DFT results

At the SevenNet-0 (machine-learned potential) level, ZrNbN2 (space group Amm2, No. 38) shows a unit cell volume (Z = 2) of 91.65 Å³. According to HSE06, In4Al4NAs7 (space group R3m, No. 160) has a unit cell volume (hexagonal axes, Z = 3) of 1144 Å³ and a volume per atom of 23.83 Å³. At the r2SCAN+rVV10 level, MgAl2ZrO6 (space group P-3m1, No. 164) shows a unit cell volume of 105.1 Å³ and a number of formula units Z of 1. According to WC, Co4CuAgAl2 (space group Cmmm, No. 65) has a unit cell volume (16 atoms) of 194.6 Å³. According to r2SCAN, SrAuCuGe2 (space group I-4m2, No. 119) has a unit cell volume (10 atoms) of 199.6 Å³. According to PBE+U, Li2V3TeO8 (space group P63mc, No. 186) has a unit cell volume of 313.6 Å³ and a number of formula units Z of 2. According to PBEsol, Zr2Sn (space group I4/mcm, No. 140) has a unit cell volume of 266.3 Å³ and a number of formula units Z of 4. According to PBEsol, WMo2 (space group P-3m1, No. 164) has a unit cell volume of 46.31 Å³ and a number of formula units Z of 1. According to LDA, quartz-type germania has a unit cell volume of 116.2 Å³ and a number of formula units Z of 3. At the PBE level, alpha-ThSi2-type lanthanum disilicide shows a unit cell volume of 261.4 Å³, a number of atoms in the cell of 12 and a volume per atom of 21.78 Å³. At the HSE06+D3(BJ) level, In3Te4 (space group R-3m, No. 166) shows a unit cell volume (hexagonal axes) of 609.7 Å³, a number of formula units Z of 3 and a volume per atom of 29.03 Å³. At the r2SCAN-L level, InBi (space group P4/nmm) shows a unit cell volume (Z = 2) of 127.0 Å³. At the PBEsol level, Hf2ZrCN2 (space group I4mm) shows a unit cell volume (Z = 2) of 141.5 Å³ and a volume per atom of 11.79 Å³. At the r2SCAN level, Hf2MoGe2 (space group P4/mbm, No. 127) shows a unit cell volume (10 atoms) of 173.6 Å³ and a volume per atom of 17.36 Å³. According to r2SCAN+D4, perovskite KTO has a unit cell volume of 63.30 Å³ and a number of formula units Z of 1. According to TPSS, Sc2InN3 (space group P-3m1, No. 164) has a unit cell volume (Z = 1) of 71.66 Å³. According to r2SCAN+rVV10, LiCoSeCl (space group P4/nmm) has a unit cell volume of 144.2 Å³ and a number of atoms in the cell of 8. At the PBEsol level, PdNiBi2 (space group P-3m1, No. 164) shows a unit cell volume of 83.43 Å³ and a number of atoms in the cell of 4. At the PBEsol level, Pb5Se7 (space group C2/m, No. 12) shows a unit cell volume of 668.9 Å³, a number of formula units Z of 2 and a volume per atom of 27.87 Å³. According to MACE-MPA-0 (machine-learned potential), PbTi2NbO6 (space group P4/mmm) has a unit cell volume (Z = 1) of 121.5 Å³. According to r2SCAN+rVV10, Fe2ScSbS5 (space group C2/m, No. 12) has a unit cell volume of 680.8 Å³ and a number of atoms in the cell of 36. At the HSE06 level, Rh2NiInC (space group P4/mmm) shows a unit cell volume (5 atoms) of 63.74 Å³. According to r2SCAN+rVV10, Bi3Te2S2 (space group C2/m) has a unit cell volume (14 atoms) of 449.7 Å³ and a volume per atom of 32.12 Å³. According to PET-MAD-S 1.6 (machine-learned potential), BaZnGa2Cd (space group I-4m2, No. 119) has a unit cell volume (10 atoms) of 234.5 Å³ and a volume per atom of 23.45 Å³.